At the r2SCAN level, VCo2Pt2 [Cmcm, #63] shows a unit cell volume of 263.8 Å³ and a number of formula units Z of 4.